DFT results

r²SCAN+rVV10 predicts that S3TeW6 (space group No. 38) has a density of states within about 0.2 eV of the Fermi level of 0.690 states/eV per atom.
HSE12s predicts that Mg2Y2AgAu3 (space group I4mm) has a density of states within about 0.2 eV of the Fermi level of 0.483 states/eV per atom.
DFT (PBEsol) predicts that C2ScTa (space group No. 59) ([100] axis strained by -3%, remaining dimensions unchanged) has a density of states within about 0.2 eV of the Fermi level of 0.150 states/eV per atom, an energy relative to the unstrained cell of 17.14 meV/atom and a uniaxial stress, positive in tension of -16.19 GPa.
r2SCAN meta-GGA predicts that AlHf5Rh4 (space group No. 123) has a density of states within about 0.2 eV of the Fermi level of 0.756 states/eV per atom.